Task: estimate the r²SCAN+rVV10 result for triclinic Cs4PtP2S8 (space group P-1).
Answer: bulk modulus K 16 GPa